Simulation summary

Within r2SCAN, NbNiGe2 (space group P4/nmm) is found to have a DOS at the Fermi level of 0.38 per eV per atom.

Within r2SCAN, MgAg7 (space group Fm-3m) is found to have a DOS at the Fermi level of 0.30 per eV per atom.

Within r2SCAN, Y2RuRh (space group P4/mmm) is found to have a DOS at the Fermi level of 0.44 per eV per atom.

Within r2SCAN, BaPt3GeSb (space group Cmcm) is found to have a DOS at the Fermi level of 0.37 per eV per atom.

Ba2RhIrZn6 (space group R-3m) was studied in r2SCAN, where its DOS at the Fermi level equals 0.47 per eV per atom.

Within r2SCAN, Tb2CoGe2 (space group C2/m) is found to have a DOS at the Fermi level of 0.47 per eV per atom.

Sr2RuAgN (space group P4/mmm) was studied in r2SCAN, where its DOS at the Fermi level equals 0.37 per eV per atom.

TiPd2Au3 (space group P2_1/m) was studied in r2SCAN, where its DOS at the Fermi level equals 0.45 per eV per atom.

Within r2SCAN, CaAg (space group Cmcm) is found to have a DOS at the Fermi level of 0.62 per eV per atom.

CaY2S3 (space group P-3m1) was studied in r2SCAN, where its DOS at the Fermi level equals 0.30 per eV per atom.

Within r2SCAN, Ti3Bi (space group Cmcm) is found to have a DOS at the Fermi level of 0.89 per eV per atom.

Within r2SCAN, Sm2RuGe2 (space group C2/m) is found to have a DOS at the Fermi level of 0.56 per eV per atom.

NbNiB2 (space group Pnma) was studied in r2SCAN, where its DOS at the Fermi level equals 0.43 per eV per atom.

La7Bi3N2 (space group I4/mmm) was studied in r2SCAN+rVV10, where its DOS at the Fermi level equals 0.82 per eV per atom.

Within r2SCAN, BaPd6Al12 (space group R-3m) is found to have a DOS at the Fermi level of 0.25 per eV per atom.

Within r2SCAN, BaFeN2 (space group C2/c) is found to have a DOS at the Fermi level of 0.24 per eV per atom.

Within r2SCAN+U, olivine nickel(III) phosphate is found to have a DOS at the Fermi level of 0.14 per eV per atom.

Ba8PdGa2 (space group C2/m) was studied in r2SCAN+rVV10, where its DOS at the Fermi level equals 0.63 per eV per atom.

Within r2SCAN+rVV10, HoInTe2 (space group R-3m) is found to have a DOS at the Fermi level of 0.018 per eV per atom.

Within r2SCAN, CaCu2Al2 (space group P4/nmm) is found to have a DOS at the Fermi level of 0.45 per eV per atom.

Within r2SCAN+rVV10, SrSb3Se6 (space group P2_1/m) is found to have a DOS at the Fermi level of 0.30 per eV per atom.

Within r2SCAN, SrAg6In2 (space group P4/mmm) is found to have a DOS at the Fermi level of 0.38 per eV per atom.

AgZn6Ga (space group Amm2) was studied in r2SCAN, where its DOS at the Fermi level equals 0.27 per eV per atom.

Within r2SCAN+U, Cr2AsO6 (space group P4_2/mnm) is found to have a DOS at the Fermi level of 0.22 per eV per atom.

Sc3Ru2PdSn3 (space group P-62m) was studied in r2SCAN, where its DOS at the Fermi level equals 0.73 per eV per atom.

Within r2SCAN+U, Np2O2Cl5 (space group C2/m) is found to have a DOS at the Fermi level of 0.10 per eV per atom.

Mn3FeN (space group Pm-3m) was studied in r2SCAN, where its DOS at the Fermi level equals 0.34 per eV per atom.

Ba6Mg5Zn (space group Cmmm) was studied in r2SCAN, where its DOS at the Fermi level equals 0.81 per eV per atom.

K2CuMnSe4 (space group Fddd) was studied in r2SCAN+rVV10, where its DOS at the Fermi level equals 0.065 per eV per atom.

Within r2SCAN, Y3Co2Ga9 (space group Immm) is found to have a DOS at the Fermi level of 0.19 per eV per atom.

Ca4Rh2CuZn (space group P-6m2) was studied in r2SCAN+rVV10, where its DOS at the Fermi level equals 0.66 per eV per atom.

Within r2SCAN, ordered Na0.5Li2.5Sn2 (space group R3m) is found to have a DOS at the Fermi level of 0.23 per eV per atom.